Calculated properties

SiS2 in P21/c, manganese substituting for silicon (MnSi) by r²SCAN+rVV10 with HSE06 band edges => emission bandwidth at 300 K for electron capture by a center of charge 0 0.43 eV
monoclinic fergusonite NbLuO4, titanium substituting for niobium (TiNb) by r²SCAN with HSE06 band edges => emission bandwidth at 300 K for electron capture by a center of charge 0 0.66 eV
theta-Al2O3 in C2/m, C on O's site, site 4i at 0.5 0 0.76 by DD-RSH-CAM (remark: further charges may be stable) => emission bandwidth at 300 K for electron capture by a center of charge +1 0.96 eV
K3(CO3)F in R-3c, interstitial K by r²SCAN with HSE06 band edges (remark: further charges may be stable) => luminescence band width at 300 K for capture of a hole by the defect with charge 0 1.05 eV
VMgBiO5 in P21/c, lithium substituting for magnesium (Li_{Mg}) by r²SCAN with HSE06 band edges => emission bandwidth at 300 K for electron capture by a center of charge 0 0.71 eV
Pb3GeO5 in P21, Sb on Ge's site by r²SCAN with HSE06 band edges => luminescence band width at 300 K for capture of a hole by the defect with charge -1 0.58 eV
SrBi6O20P4 in P-1, bismuth-on-strontium antisite defect (BiSr) by r²SCAN with HSE06 band edges => luminescence band width at 300 K for capture of a hole by the defect with charge 0 0.70 eV
2H-GaSb, oxygen substituting for antimony (OSb) by r²SCAN+rVV10 with HSE06 band edges (remark: further charges may be stable) => emission bandwidth at 300 K for electron capture by a center of charge +1 0.25 eV
InTe in R-3m, iodine substituting for tellurium (ITe) by r²SCAN+rVV10 with HSE06 band edges (remark: further charges may be stable) => luminescence band width at 300 K for capture of a hole by the defect with charge -1 0.31 eV
löllingite (FeAs2), selenium substituting for arsenic (SeAs) by r²SCAN with HSE06 band edges => emission bandwidth at 300 K for electron capture by a center of charge +1 0.21 eV
SiC in P63mc, vacant carbon site (VC), at (0, 0, 0.17), Wyckoff 2a by r²SCAN with HSE06 band edges (remark: further charges may be stable) => luminescence band width at 300 K for capture of a hole by the defect with charge +1 0.36 eV
ZrO2 in Pca21, gold substituting for zirconium (AuZr) by DFT-HSE06 => luminescence band width at 300 K for capture of a hole by the defect with charge -2 0.71 eV